First-principles data

r2SCAN+rVV10 run on PtMo₂Se₆ [C2/m] finished: calculated energy band gap = 0.00 eV
r2SCAN meta-GGA run on LaPdPtGe2 [P4/nmm] finished: product of resistivity and electron mean free path along the least favourable axis = 51.5 ×10⁻¹⁶ Ω m²
Boltzmann equation in PET-OMat, on a structure that the potential relaxed and DFT didn't run on Cu6HfO8 [Fm-3m], temperature: 300, grain: 50 finished: off-diagonal share of the lattice thermal conductivity at 300 K in an MLIP-based BTE calculation = 3.59 %, fractional four-phonon scattering rate Γ4/Γ_tot of heat-carrying phonons at 300 K from the Boltzmann transport equation (BTE) using an ML interatomic potential = 6.4 %, phonon mean free path at 50% cumulative lattice thermal conductivity at 300 K (BTE, machine-learning potential) = 64.4 nm, phonon thermal conductivity along a at 300 K from the BTE with MLIP force constants = 8.41 W/m·K, κph,b (300 K, MLIP + BTE) = 8.41 W/m·K, κph ∥ c (300 K, BTE, ML potential) = 8.41 W/m·K
r2SCAN meta-GGA run on Sn₂Rh₃La [P6mm] finished: real relative permittivity (n² − k²) at 633 nm = -3.3, Im(ε) at 633 nm = 15
r2SCAN+rVV10 run on Na2SnGeCl6 [R3] finished: average QTAIM charge of Na = 0.88 e, average QTAIM charge of Sn = 1.31 e, average QTAIM charge of Ge = 1.18 e, average QTAIM charge of Cl = -0.71 e
r2SCAN meta-GGA run on BiGeSbO₆ [P312], at 600 K finished: phononic part of the thermal conductivity for heat flow along the crystallographic a axis = 3.6 W/m·K, lattice thermal conductivity along [010] = 3.6 W/m·K, c-axis phonon thermal conductivity kph = 2.6 W/m·K
r2SCAN meta-GGA run on La₄Si₃GeO₁₄ [Pm], on the lattice of Y4Si3GeO14 finished: lowest zone-centre optic mode frequency (negative when imaginary) = 33.71 cm^-1, average high-frequency dielectric constant = 3.357, static refractive index n(0) averaged over directions = 1.832
r2SCAN meta-GGA run on beta-FeP4 [C2/c] finished: specific heat cv at 298 K = 0.551 J/g·K
r2SCAN shifted to the HSE06 gap run on Y₂W₂O₁₃Te₂ [P-1] finished: direct optical absorption onset E_onset at 1 μm⁻¹ = 4.53 eV, calculated absorption threshold measured from the band-gap energy = 0.06 eV, direct optical absorption onset E_onset at 10 μm⁻¹ = 4.89 eV, 589 nm absorption coefficient due to k-conserving transitions = 0.00 per μm, theoretical maximum power conversion efficiency of a 0.5 μm thick solar cell from direct absorption = 0.0 %
r2SCAN + spin-orbit coupling run on CaLiSb [Pnma], p-type transport (remark: The undoped crystal's own electrons and holes change the coefficient by 10 μV/K or more up to 10¹⁸ per cm³ at 900 K, and the second set's often at heavier doping and lower temperature too. Those values hang on the gap, and on giving electrons and holes the same relaxation time. r2SCAN usually makes a gap too narrow. HSE06 gives these bands a gap of 1.06 eV) finished: S at carrier concentration 1e+18 cm⁻³ and T = 300 K = 337 μV/K, S at carrier concentration 1e+19 cm⁻³ and T = 300 K = 160 μV/K, S at carrier concentration 1e+20 cm⁻³ and T = 300 K = 66 μV/K
r2SCAN+rVV10 run on Bi₂CaSr₂ [Ibam] finished: average QTAIM charge of Sr = 1.40 e, average QTAIM charge of Ca = 1.31 e, average QTAIM charge of Bi = -2.06 e
r2SCAN+U shifted to the HSE06 gap run on FeRb₂F₄ [I4/mmm] finished: n(0) = 1.49, electronic contribution to the dielectric constant = 2.22, n(589 nm) = 1.50, long-wavelength birefringence = 0.001, double refraction for 589 nm light = 0.001, νd = 74
r2SCAN meta-GGA run on CrSi [P4/nmm] (remark: metallic, and in good metals electrons carry most of the heat) finished: K/μ = 1.46, speed of longitudinal sound waves = 8.74 km s⁻¹, sound velocity vT (shear mode) = 5.23 km s⁻¹, average elastic wave velocity vm = 5.78 km s⁻¹, Debye temperature θD = 761 K, theoretical minimum κL = 2.1 W/m·K
HISS run on Au₄LaCa [Imm2] finished: volume = 23.6 Å³/atom
r2SCAN with HSE06 band edges run on MgAs₄ [P4₁2₁2] finished: Fermi-level limit for hole doping measured upward from the top of the valence band = -0.52 eV, EC − EF at the n-type dopability limit = -0.16 eV
r2SCAN+U run on ScFeNiZnO₅ [P3m1] finished: bulk modulus B0 = 171 GPa
HSE06 + spin-orbit coupling run on In₀.₂₅Ga₀.₇₅As₀.₂₅Sb₀.₇₅–In₀.₄₃₇₅Al₀.₅Ga₀.₀₆₂₅As₀.₈₇₅Sb₀.₁₂₅ heterointerface, pseudomorphic on InP(001) finished: conduction band offset of the second layer with respect to the first layer = 0.0388 eV, valence band offset of the first layer with respect to the second layer = 0.803 eV, calculated energy gap of the first layer = 0.403 eV, calculated energy gap of the second layer = 1.25 eV
r2SCANh, of the electrons alone, at long wavelengths run on Nb₂Zr₆O₁₇ [C2] finished: n_max − n_min = 0.064, real part of the refractive index = 2.300
r2SCAN meta-GGA run on Li6ZnGe2 [C2/m], (001) surface finished: specific surface energy = 0.43 J m⁻²
BEEF-vdW run on HgZn₂AsI₃ [Pm] finished: volume = 37.6 Å³/atom
r2SCAN+U shifted to the HSE06 gap run on Y4MgV3O12 [P-1] finished: n(0) = 2.15, electronic contribution to the dielectric constant = 4.63, n(589 nm) = 2.50, long-wavelength birefringence = 0.129, double refraction for 589 nm light = 0.700, direct optical absorption onset E_onset at 1 μm⁻¹ = 2.09 eV
r2SCAN meta-GGA run on AuCo₈Zr₃ [P3m1] finished: shortest Co–Co distance = 2.39 angstrom, dNN(Zr–Co) = 2.77 angstrom, dNN(Co–Au) = 2.83 angstrom
r2SCAN meta-GGA run on SrRh12B6 [R-3m] finished: spectral width of the hyperbolic regime = 0.00 eV, mean imaginary dielectric constant ε₂ due to interband transitions at wavelengths of 800 to 2500 nm = 44
r2SCAN+U run on FeCrTeO6 [P42nm] finished: electron effective mass for density of states calculations = 2.0 mₑ, effective density of states in the conduction band at 300 K = 7.3e+19 per cm³, separation between the lowest conduction band and the next one of the same spin = 0.00 eV, exchange splitting between the conduction band minima of the two spin channels = 0.83 eV, effective mass (holes) = 4.7 mₑ, density-of-states mass md* for holes = 3.3 mₑ